{"compound": "orthorhombic Cs2HgSe2", "space_group": "Pbam", "method": "r2SCAN+rVV10", "unit cell volume (Z = 2) [Å³]": 399.5}
{"compound": "orthorhombic HfZr2SnO8", "space_group": "Amm2", "method": "MACE-MPA-0 (machine-learned potential)", "cell volume [Å³]": 280.1, "number of formula units Z": 2}
{"compound": "monoclinic Mg5CdO6", "space_group": "P2/m", "method": "PET-OMat-S (machine-learned potential)", "cell volume [Å³]": 124.5, "number of formula units Z": 1, "volume per atom [Å³]": 10.38}
{"compound": "trigonal Hf3TaAl2C2", "space_group": "P3m1", "method": "DFT-r2SCAN", "cell volume V (8 atoms) [Å³]": 126.7}